Calculated properties

formula  space group  theory  result
monoclinic AuRh2Mg8  C2/m  r2SCAN meta-GGA  shear modulus G 27.1 GPa; elastic modulus (E) 71.4 GPa; Poisson's ratio σ 0.32; ρ 5.00 g/cm^3; bulk modulus under hydrostatic loading 63.6 GPa; AU 3.0
Heusler AlZrCo2  -  r2SCAN meta-GGA  shear modulus G 98 GPa; elastic modulus (E) 242 GPa